Computed values

Crystal, Space group, Case, Theory, Remark, Result
orthorhombic BeSnPAs, "I212121, No. 24", -, PET-OMat-S (machine-learned potential), -, lowest Γ-point phonon frequency excluding acoustic modes (imaginary reported as negative) 89.82 cm⁻¹
rhombohedral GaBN2, "R3m, No. 160", -, GGA-PBEsol, -, C13 113.1 GPa; C33 660.7 GPa; C44 132.7 GPa; Poisson's ratio (Voigt–Reuss–Hill average) 0.269; empirically estimated Vickers hardness 20.28 GPa; polycrystalline longitudinal sound velocity 8.983 km s⁻¹
tetragonal VRuAg2 (100) surface, "P4/nmm, No. 129", slab thickness = 8.8 Å, r²SCAN, -, DOS near EF (about ±0.2 eV) 0.461 states/eV per atom
monoclinic Cu2Ti3O8, "C2/m, No. 12", -, r2SCAN and HSE06, -, static dielectric constant 38.5
tetragonal YCoSi, "P4/nmm, No. 129", -, r²SCAN, -, C11 196 GPa; C12 30.2 GPa; C13 72.2 GPa; C33 128 GPa; C44 57.7 GPa; C66 98.7 GPa
trigonal Mg6IrPd2 (0001) surface, "P-3m1, No. 164", slab thickness = 8.5 Å, r²SCAN, -, electron work function 3.04 eV
Pm-3m LaB6(111) on P-3m1 MgBr2(0001), -, -, r2SCAN+rVV10 with HSE06 band edges, this method failed a lab check: a barrier's change between two metals on one substrate, n-type Schottky barrier height 1.17 eV; p-type Schottky barrier height 4.29 eV
cubic Ca3Ir4Ge4 (310) surface, "I-43m, No. 217", -, r²SCAN, perhaps lowered by a distortion, surface formation energy 1.35 J m⁻²
orthorhombic Ti3Nb2MoB4, "Amm2, No. 38", -, r²SCAN, -, 450 nm reflectance 49 %; 550 nm reflectance 55 %; 633 nm reflectance 55 %; 650 nm reflectance 55 %
hexagonal Zr5Sn3O, "P63/mcm, No. 193", -, r²SCAN, "metallic, and in good metals electrons carry most of the heat", electronic thermal conductivity from the Wiedemann–Franz law at 300 K 10 W/(m·K); B/G ratio 1.93; longitudinal sound velocity vL 5.32 km s⁻¹; vt 2.95 km s⁻¹; average elastic wave velocity vm 3.28 km s⁻¹; θD 362 K; glass limit of κ_lat 0.85 W/(m·K)
rhombohedral PtS2, "R-3m, No. 166", p-type conduction, HSE06 + SOC, -, S at carrier concentration 1e+18 cm⁻³ and T = 300 K 659 μV/K; S at carrier concentration 1e+19 cm⁻³ and T = 300 K 461 μV/K; S at carrier concentration 1e+20 cm⁻³ and T = 300 K 263 μV/K; S at carrier concentration 1e+21 cm⁻³ and T = 300 K 75 μV/K
melt-quenched amorphous 43.9Ta2O5·40.3TiO2·15.8HfO2, -, -, r2SCAN+rVV10, a learned potential made the glass, harmonic heat capacity at 500 K 0.402 kJ/(kg K); harmonic heat capacity at 600 K 0.417 kJ/(kg K)
In2GaP2Sb, I-4m2, "Zn substituting for In, 1 in 10", r2SCAN+rVV10, doubtful: it includes the strain energy of another functional's geometry, substitutional energy 0.15 eV
orthorhombic Sr2ZnRhO5, "Cmc21, No. 36", -, r²SCAN, -, total magnetic moment per atom 0.11 μ_B/atom
La5Ag4Sn, P4/mmm, -, r²SCAN, -, total spin moment M_spin with spin–orbit coupling (SOC) 0.58 μB per formula unit
Ba2ZnIn4Ga3, P-4m2, -, r²SCAN, -, interband ε2 at 3 eV 15; interband ε2 at 5 eV 4.5